Calculated properties

Crystal	Symmetry	Method	Wavelength of the dip in reflectivity [nm]	Reflectance at the dip [%]
La2AuO2	I4/mmm	r²SCAN	710	7
Y2RhIn	P4/mmm	r²SCAN	430	42
ScMo	P4/nmm	r²SCAN	440	49
BaAg6Ge2	P4/mmm	r²SCAN	720	56